formula & case & theory & formation energy for EF in the middle of the band gap [eV] \\
\hline
alpha-lanthanum metaborate & O-site F (F_{O}), Wyckoff position 8f (0.2, 0.42, 0.5), at the chemical potential limit most favorable to the defect & r²SCAN with HSE06 band edges & 0.69 \\